DFT results

Cu2AgO4 in No. 14, (11-1) slab
functional: r2SCAN meta-GGA
F adsorption energy (r2SCAN): 0.52 eV

θ-tantalum mononitride, (10-10) slab
functional: r2SCAN meta-GGA
F adsorption energy (r2SCAN): -2.521 eV

PdNi2Te2 in No. 11, (001) slab, slab: large
functional: r2SCAN meta-GGA
F adsorption energy (r2SCAN): 0.65 eV

MnZr5Sb2 in No. 140, (110) slab, slab: large
functional: r2SCAN meta-GGA
F adsorption energy (r2SCAN): -2.577 eV